1. La-Ta-O glass (cation ratio La:Ta = 60:40): r2SCAN+rVV10 (remark: a learned potential made the glass) glass-limit thermal conductivity at room temperature from Cahill's formula 0.72 W m-1 K-1, glass-limit thermal conductivity from Cahill's formula for T ≫ ΘD 0.77 W m-1 K-1, longitudinal speed of sound 4.22 km s⁻¹, S-wave velocity 2.16 km s⁻¹
2. Te-Ge-Se glass (35 at.% Ge and 21 at.% Se, balance Te): r2SCAN+rVV10 (remark: a learned potential made the glass; its conductivities tend to be high) glass-limit thermal conductivity at room temperature from Cahill's formula 0.27 W m-1 K-1, glass-limit thermal conductivity from Cahill's formula for T ≫ ΘD 0.27 W m-1 K-1, longitudinal speed of sound 2.32 km s⁻¹, S-wave velocity 1.29 km s⁻¹
3. amorphous Ge9In7Te72S12: r2SCAN+rVV10 (remark: a learned potential made the glass; its conductivities tend to be high) glass-limit thermal conductivity at room temperature from Cahill's formula 0.24 W m-1 K-1, glass-limit thermal conductivity from Cahill's formula for T ≫ ΘD 0.24 W m-1 K-1, longitudinal speed of sound 2.23 km s⁻¹, S-wave velocity 1.21 km s⁻¹